Computed values

tetragonal Mg3Ag5 [P4/mmm] was studied in DFT (r2SCAN), where its interband ε2 (3 eV) equals 5.3 and its interband ε2 (5 eV) equals 3.0.
Within DFT (r2SCAN), monoclinic Hf2NiGe [P21/m] is found to have an interband ε2 (0.5 eV) of 76, an interband ε2 (0.75 eV) of 48, an interband ε2 (1 eV) of 26, an interband ε2 (1.25 eV) of 19, an interband ε2 (1.5 eV) of 18 and an interband ε2 (2 eV) of 15.
Within DFT (r2SCAN), rhombohedral SrPd4Ga2Al [R-3m] is found to have an interband ε2 (3 eV) of 5.3 and an interband ε2 (5 eV) of 5.0.
tetragonal YPt6Cu [P4/mmm] was studied in DFT (r2SCAN), where its interband ε2 (0.5 eV) equals 76, its interband ε2 (0.75 eV) equals 70, its interband ε2 (1 eV) equals 51, its interband ε2 (1.25 eV) equals 38, its interband ε2 (1.5 eV) equals 28 and its interband ε2 (2 eV) equals 22.